Calculated properties

wurtzite BN was studied in LAK, where its unit-cell volume (Z = 2) equals 23.90 Å³. Within DFT-r2SCAN, ZrMoN (P4/nmm) is found to have a cell volume (6 atoms) of 80.76 Å³. rhombohedral BAlSb2 (R3m, No. 160) was studied in DFT-PBEsol, where its volume of the unit cell (hexagonal axes, 12 atoms) equals 281.4 Å³. Pt2CuGa (P4/mmm) was studied in DFT-r2SCAN, where its volume of the conventional unit cell equals 55.92 Å³ and its number of atoms in the cell equals 4. Within DFT-PBEsol, hexagonal TiZrGe (P-62m, No. 189) is found to have a cell volume (9 atoms) of 158.8 Å³. Within DFT-PBE, hexagonal ZnS (P63/mmc, No. 194) is found to have a volume of the conventional unit cell of 67.30 Å³ and a number of atoms in the cell of 4. Within PET-OMat-S (machine-learned potential), monoclinic Sn3AuSb (P21/c, No. 14) is found to have a volume of the unit cell of 570.5 Å³, a number of atoms in the cell of 20 and a volume per atom of 28.53 Å³. SrPb2N2 (P-3m1) was studied in PET-MAD-S 1.6 (machine-learned potential), where its volume of the unit cell (Z = 1) equals 110.8 Å³. bromargyrite (AgBr) was studied in DFT-PBEsol, where its unit-cell volume (8 atoms) equals 182.9 Å³ and its volume per atom equals 22.87 Å³. Within DFT-r2SCAN, B2 AlPt (Pm-3m, No. 221) is found to have a unit-cell volume of 29.01 Å³ and a number of atoms in the cell of 2. monoclinic CsSb2O8P (C2/m, No. 12) was studied in r2SCAN+rVV10, where its volume of the unit cell equals 1543 Å³ and its number of atoms in the cell equals 96. tetragonal Mg2Na4CS2 (P4/mmm, No. 123) was studied in DFT-r2SCAN, where its unit-cell volume (Z = 1) equals 183.0 Å³. tetragonal AlCuMg (I4mm, No. 107) was studied in SCAN, where its unit cell volume equals 92.84 Å³, its number of formula units Z equals 2 and its volume per atom equals 15.47 Å³. Within GFN1-xTB (tight binding), rhombohedral Al5P2As3 (R3m, No. 160) is found to have a conventional cell volume (hexagonal axes) of 644.7 Å³, a number of formula units Z of 3 and a volume per atom of 21.49 Å³. Within DFT-PBEsol, orthorhombic LiCo2Zr2 (Immm, No. 71) is found to have a unit-cell volume of 151.3 Å³, a number of formula units Z of 2 and a volume per atom of 15.13 Å³. orthorhombic Zr3HfC4 (Cmmm, No. 65) was studied in r2SCAN+D3(BJ), where its unit cell volume equals 204.8 Å³ and its number of formula units Z equals 2. IrO2 (P42/mnm) was studied in rev-vdW-DF2, where its volume of the conventional unit cell (6 atoms) equals 64.17 Å³. orthorhombic Pd6Ti2HfMg3 (Cmmm, No. 65) was studied in r2SCAN-L, where its volume of the unit cell (Z = 2) equals 398.0 Å³ and its volume per atom equals 16.58 Å³. Within DFT-HSE06, tetragonal Li6SbAs (I41/amd, No. 141) is found to have a unit cell volume of 504.0 Å³, a number of atoms in the cell of 32 and a volume per atom of 15.75 Å³. Within mBEEF, cubic SnRh2Cd (Fm-3m, No. 225) is found to have a cell volume (16 atoms) of 258.5 Å³. hexagonal AgCuNb (P63/mmc, No. 194) was studied in rVV10, where its volume of the conventional unit cell (Z = 2) equals 96.04 Å³. rhombohedral GaIn4As5 (R3m, No. 160) was studied in PET-OMAD-S (machine-learned potential), where its unit-cell volume (hexagonal axes) equals 815.6 Å³ and its number of formula units Z equals 3. hexagonal Pb3RuY3Ge2 (P-62m, No. 189) was studied in r2SCAN+SOC, where its volume of the conventional unit cell equals 213.4 Å³, its number of atoms in the cell equals 9 and its volume per atom equals 23.71 Å³. Within DFT-PBE, trigonal Cd2ZnSe2Te (P3m1, No. 156) is found to have a conventional cell volume (Z = 1) of 178.2 Å³.